Simulation summary

[SevenNet-0 (machine-learned potential)] Zr2NSe (P4/mmm): unit cell volume = 65.29 Å³, number of formula units Z = 1
[r²SCAN+rVV10] KCuZrTe3 (potassium copper zirconium telluride) (#63): cell volume V = 692.9 Å³, number of formula units Z = 4
[r2SCAN meta-GGA] MnCrO4 (Cmmm): cell volume V (Z = 2) = 111.8 Å³, volume per atom = 9.320 Å³
[SevenNet-l3i5 (machine-learned potential)] Sc2CaSnO6 (scandium calcium tin oxide) (#146): unit cell volume (hexagonal axes, Z = 3) = 384.1 Å³
[r2SCAN meta-GGA] Sc2GaAlTe6 (scandium gallium aluminum telluride) (#31): cell volume V = 655.0 Å³, number of formula units Z = 2
[PET-OMAD-S (machine-learned potential)] intermetallic RbCs2Bi (#225): volume of the conventional unit cell (Z = 4) = 765.1 Å³, volume per atom = 47.82 Å³
[DFT (PBE)] Cs2Al2S3I2 (#215): volume of the unit cell = 811.6 Å³, number of atoms in the cell = 18, volume per atom = 45.09 Å³
[DFT (PBE)] LiCrF4 (lithium chromium fluoride) (#10): unit cell volume = 68.33 Å³, number of atoms in the cell = 6
[r2SCAN meta-GGA] PtPb3SeTe3 (R3m): unit cell volume (hexagonal axes, 24 atoms) = 710.8 Å³, volume per atom = 29.62 Å³
[PET-OMAD-S (machine-learned potential)] alpha-disodium disulfide: unit cell volume (12 atoms) = 265.8 Å³
[r2SCAN meta-GGA] Pb2Sn2S3Te (#25): cell volume = 224.7 Å³, number of atoms in the cell = 8
[r²SCAN+D3(BJ)] InAl3AsSb3 (#38): cell volume = 458.9 Å³, number of formula units Z = 2
[r²SCAN+rVV10] Cd3TeSeS (#186): volume of the unit cell (Z = 2) = 350.3 Å³
[HSEsol] Si5C (#156): volume of the unit cell (6 atoms) = 98.61 Å³, volume per atom = 16.44 Å³
[DFT (PBE)] Si11C (#6): unit cell volume = 222.5 Å³, number of atoms in the cell = 12, volume per atom = 18.54 Å³
[DFT (PBEsol)] cubic CsSnBr3 (Pm-3m): unit-cell volume = 193.1 Å³, number of formula units Z = 1